tetragonal NbZrCN (P4/mmm)
functional: GGA-PBE
volume of the conventional unit cell (Z = 1): 46.79 Å³

orthorhombic Nb2W (Fmmm)
functional: PET-MAD-S 1.6 (machine-learned potential)
conventional cell volume (Z = 4): 208.8 Å³

rhombohedral NaBiS2 (R-3m)
functional: WC
cell volume (hexagonal axes, Z = 3): 359.4 Å³

LaLi (Pm-3m)
functional: r2SCAN+rVV10
cell volume V: 59.52 Å³
number of atoms in the cell: 2

monoclinic PtS2Cl2 (C2/m)
functional: r2SCAN+D3(BJ)
unit cell volume: 207.4 Å³
number of formula units Z: 2

tetragonal NaLiAg2HfS4 (P-42m)
functional: GGA-PBEsol
volume of the conventional unit cell (Z = 1): 216.1 Å³
volume per atom: 24.01 Å³

α-Sb2Te3
functional: r2SCAN+D4
unit-cell volume (hexagonal axes, 15 atoms): 504.1 Å³

Li5Ni (P-62m)
functional: TPSS
conventional cell volume: 92.83 Å³
number of formula units Z: 1
volume per atom: 15.47 Å³